## La2B8O15 in P2/c, #13, calculated at 600 K
r2SCAN results
κL along a: 3.5 W/(m K)
lattice thermal conductivity along [010]: 4.2 W/(m K)
lattice thermal conductivity κl in the c direction: 4.3 W/(m K)

## Ga2AgTi in P4/mmm, #123, keeping the ZrAgGa2 lattice
PBEsol results
theoretical band-gap energy: 0.00 eV

## MnSr2N2 in C2/m, #12
r2SCAN results
mean Bader atomic volume of strontium: 19.0 Å^3
mean Bader atomic volume of manganese: 17.8 Å^3
mean Bader atomic volume of nitrogen: 17.6 Å^3

## LiSrY2B3O9 in P321, #150
r2SCAN results
energy above the convex hull: 0.0 meV atom⁻¹
E_coh: 6.67 eV atom⁻¹
density: 3.79 g/cc

## CaFe2O4-type In2SrO4, O_i
r²SCAN with HSE06 band edges results
remark: further charges may be stable
ε(2+/+) − Ev: 0.63 eV
Ec − ε(2+/+): 2.84 eV
ε(+/0) − Ev: 0.90 eV
Ec − ε(+/0): 2.56 eV

## Sr2CeNpS6 in P21/c
r²SCAN+rVV10 results
energy above the convex hull: 45 meV atom⁻¹
E_coh: 5.30 eV atom⁻¹
density: 4.71 g/cc
energy of formation including the spin-orbit interaction: -2.140 eV atom⁻¹

## Ca2Sr2Sb2S in I4/mmm, #139
MS1 results
cell volume per atom: 33.8 A^3/atom

## GaZn8Cu2 in C2/m, #12
r2SCAN results
unscreened plasma energy of the conduction electrons: 6.42 eV
minimum principal-axis bare plasma energy ħω_p,min: 6.18 eV
lowest plasmon frequency: 12.89 eV
negative of the ratio of the real to the imaginary part of the permittivity at 633 nm: 0.51
solar absorptance αs (opaque): 24 %
luminous transmittance T_lum for a 10 nm thin film: 9 %

## K4P2S6·4H2O in P21/c, #14, (010) slab, K-terminated, with KS beneath, from the bulk band edges
r2SCAN results
surface electron affinity (EA): 1.40 eV

## Ti5Al2C3(0001) (R-3m) deposited on 4H SiC(0001)B, lattice match 2
r²SCAN+rVV10 results
closest atomic contact across the interface: 2.31 Å
potential step due to the interface dipole: -0.406 eV

## Y2Si2O7 in P21/m, #11, calculated at 300 K
r2SCAN results
force from third-order IFCs as % of that from second-order IFCs at classical thermal displacements: 13
percentage contribution of four-phonon processes to the scattering of heat-carrying phonons: 4
percentage of lattice thermal conductivity from wave-like tunnelling: 5

## orthorhombic perovskite GaPrO3
r²SCANh results
remark: 4f moments left out
total magnetic moment per atom: 0.00 μB/atom

## Mo2FeNi6 in C2/m
r2SCAN results
orbital-resolved DOS at EF for Mo 4d (eV⁻¹ per Mo atom): 1.34
orbital-resolved DOS at EF for Fe 3d (eV⁻¹ per Fe atom): 0.66
orbital-resolved DOS at EF for Ni 3d (eV⁻¹ per Ni atom): 0.90

## VSbO4 in I41md, at 300 K
r2SCAN results
frequency ω at which the normalized cumulative κL reaches 50%: 89 cm^-1
frequency ω at which the normalized cumulative κL reaches 90%: 210 cm^-1

## PdPtTa2 in Cmmm, #65, +0.5% biaxial strain parallel to (001)
PBEsol results
cell volume per atom: 15.9 A^3/atom

## InMo4S8 in F-43m
r²SCAN shifted to the HSE06 gap results
direct contribution to the absorption coefficient at 589 nm: 5.3 per μm
ideal solar cell efficiency for a 0.5 μm thick absorber with direct absorption only: 23.1 %

## L12 Ni3Sn in Pm-3m, at 300 K
r2SCAN results
median mean free path of heat-carrying phonons: 13 nm
median phonon group velocity (heat-carrying modes): 2.5 km/s
median relaxation time τ of the heat carriers: 5.0 ps

## NbBeTe in Cmcm, #63
r2SCAN results
lowest principal value of ρe-ph at 300 K from the r2SCAN functional: 37.45 micro-ohm cm
resistivity anisotropy ρ_max/ρ_min (r2SCAN): 4.94
phonon-limited resistivity at 77 K from the Ziman formula (r2SCAN): 10.22 micro-ohm cm
r2SCAN phonon-limited TCR at 300 K: 0.367 % per K
τ_Drude (300 K, r2SCAN): 5.9 fs
intraband plasma energy at the r2SCAN level: 3.71 eV

## 2H-MoTe2
HSE06 + spin-orbit coupling results
intrinsic carrier density at 600 K: 3e+15 cm^-3
intrinsic carrier density at 900 K: 2.6e+17 cm^-3

## MnBa2B2O6 in C2/m, #12, ↑↓↑↓ spin stacking of (010) planes
r2SCAN results
total magnetic moment per atom: 0.00 μB/atom

## TlAsS2 in P21/c
revPBE results
remark: it relaxed far from the starting structure
formation enthalpy: -0.27 eV atom⁻¹

## Mg2GeO4 in Fd-3m, at 600 K
r2SCAN results
force from third-order IFCs as % of that from second-order IFCs at classical thermal displacements: 21
percentage contribution of four-phonon processes to the scattering of heat-carrying phonons: 6
percentage of lattice thermal conductivity from wave-like tunnelling: 6

## BaAg2Zn in R-3m
r2SCAN results
EFG tensor eigenvalue Vzz for Zn: 6.88 ×10²¹ V/m²
EFG asymmetry parameter η at the Zn site: 0.00
magnitude of CQ(Zn): 20.3 MHz
highest nuclear quadrupole resonance frequency of zinc: 6.08 MHz

## InTi4 in Immm, #71
r2SCAN results
remark: metallic, and in good metals electrons carry most of the heat
B/G ratio: 2.41
longitudinal speed of sound: 5.46 km/s
transverse speed of sound: 2.82 km/s
average sound speed v_avg: 3.16 km/s
Debye temperature: 357 K
κ_min: 0.89 W/(m K)

## PdBi2Ag2O6 in C2/m, #12
r²SCAN shifted to the HSE06 gap results
static refractive index n(0): 2.58
high-frequency dielectric constant: 6.64
real part of the complex refractive index at 589 nm: 3.06
long-wavelength refractive-index anisotropy: 0.254
Δn(589 nm): 0.938
direct absorption onset at α = 1 μm⁻¹: 1.67 eV

## CaAg2Sn3 in P6/mmm
r2SCAN results
wavenumber of the lowest-lying optical phonon at the Brillouin zone centre (negative if imaginary): -33.44 cm^-1

## WAl2Sr3O9 in P-3m1, #164, holes
r²SCAN + spin-orbit coupling results
peak relaxation-time-normalized power factor at 300 K: 20 ×10¹⁰ W/(m K² s)
peak relaxation-time-normalized power factor at 600 K: 51 ×10¹⁰ W/(m K² s)
peak relaxation-time-normalized power factor at 900 K: 69 ×10¹⁰ W/(m K² s)

## TiFeLaCaO6 in Pc, #7
r²SCAN+U results
Ti 3d orbital occupancy per atom: 1.9
occupied Ti 3d band centre relative to the VBM: -3.18 eV
O 2p orbital occupancy per atom: 5.0
occupied O 2p band centre relative to the VBM: -2.24 eV

## PrMo6Se8 in R-3
r2SCAN results
cell volume per atom: 21.1 A^3/atom

## Zn3TeS2 in Cc, #9
GW (G0W0@r²SCAN) results
theoretical lowest direct bandgap: 2.89 eV
Z factor at the valence band edge: 0.78
quasiparticle residue at the bottom of the conduction band: 0.81
theoretical energy gap including spin-orbit interaction: 2.79 eV
theoretical SOC-corrected minimum direct gap: 2.79 eV

## InAuCu6 in P-6m2, #187
r2SCAN results
shear modulus: 38.7 GPa
Young modulus: 107 GPa
transverse contraction ratio: 0.38
density: 10.7 g/cc
bulk modulus under hydrostatic loading: 142 GPa
universal anisotropy factor AU: 0.38

## Ca2Ga2O5/Si interface
dielectric-dependent PBE0 results
remark: a learned potential made the glass; this method failed its lab check
theoretical band-gap energy of the gate insulator: 5.321 eV